DFT results

Compound & Space group & Method & Result \\
\hline
(CO2)(TeF6) & Cmmm & r2SCAN+rVV10 & unit cell volume (20 atoms) 278.4 Å³ \\
TiRh2Fe & C2/m & PET-OMat-S (machine-learned potential) & unit cell volume (8 atoms) 110.6 Å³; volume per atom 13.83 Å³ \\
GaAl2BN4 & I-4 & DFT (r2SCAN) & unit cell volume 149.9 Å³; number of formula units Z 2; volume per atom 9.367 Å³ \\
Hf9Zr12N22 & P3m1 & DFT (r2SCAN) & unit cell volume (Z = 1) 519.9 Å³ \\